Simulation summary

With HISS, we obtain for VSTe [R-3m] (remark: doubtful; other calculations of this phase find no net moment) a total magnetic moment per formula unit of 1.45 Bohr magnetons. Calculations on Ba2Ni3N2 [Aea2] with r2SCAN (remark: the magnetic order is undecided) yield a total magnetic moment per formula unit of 1.18 Bohr magnetons. With rev-vdW-DF2, we obtain for Y4O5S [P-3m1] a total magnetic moment per formula unit of 0.00 Bohr magnetons. Calculations on Fr2GeH6 [R3m] with r2SCAN yield a total magnetic moment per formula unit of 0.00 Bohr magnetons. With r2SCAN+U+rVV10, we obtain for Rb2AgCuBr5 (rubidium silver copper bromide) [Cmc21] a total magnetic moment per formula unit of 0.00 Bohr magnetons. Calculations on Li6MgNi7O16 (lithium magnesium nickel oxide) [P-1] with r2SCAN (remark: the magnetic order is undecided) yield a total magnetic moment per formula unit of 0.00 Bohr magnetons. Calculations on NiSn2F6 (nickel tin fluoride) [C2/c] with r2SCAN+U yield a total magnetic moment per formula unit of 0.00 Bohr magnetons. Calculations on the Fe-Ni compound Fe2Ni [Fm-3m] with revPBE (remark: another spin order may be lower) yield a total magnetic moment per formula unit of 6.57 Bohr magnetons. Calculations on half-Heusler ThNiSn with r2SCAN+rVV10 yield a total magnetic moment per formula unit of 0.00 Bohr magnetons. With SOGGA, we obtain for BaCaCo2O8 (barium calcium cobalt oxide) [C2] (remark: another spin order may be lower) a total magnetic moment per formula unit of 2.00 Bohr magnetons. Calculations on the Mo-Ni-Al compound MoNiAl [P-6m2] with PBEsol (remark: doubtful) yield a total magnetic moment per formula unit of 0.23 Bohr magnetons. With HSE06, we obtain for cesium hexachloroiridate(IV) [Fm-3m] a total magnetic moment per formula unit of 1.00 Bohr magnetons. With r2SCAN+U, we obtain for CoMnFe2O6 (cobalt manganese iron oxide) [R3] a total magnetic moment per formula unit of 0.00 Bohr magnetons. With HSE06, we obtain for MnGa2PO8 [Cmmm] (remark: another spin order may be lower) a total magnetic moment per formula unit of 2.00 Bohr magnetons. Calculations on the Gd-Pd-Ga compound GdPd2Ga3 [P6/mmm] with rVV10+U (remark: other calculations of this phase find no net moment) yield a total magnetic moment per formula unit of 7.18 Bohr magnetons. With r2SCAN, we obtain for Cd2AsI [Pna21] a total magnetic moment per formula unit of 0.00 Bohr magnetons.